Formula; Symmetry; Theory; Result
BaHf(BO3)2; R-3; DFT (r2SCAN); "unit cell volume (hexagonal axes) 390.6 Å³; number of atoms in the cell 30; volume per atom 13.02 Å³"
Sn2CaBaO6; Pmn2_1, #31; DFT (r2SCAN); "unit cell volume 267.2 Å³; number of formula units Z 2"
Li5PS; P6_3/mmc, #194; DFT (r2SCAN); "unit cell volume 211.7 Å³; number of formula units Z 2"
RhV2B2; Cmmm, #65; DFT (r2SCAN); "unit cell volume 100.0 Å³; number of atoms in the cell 10"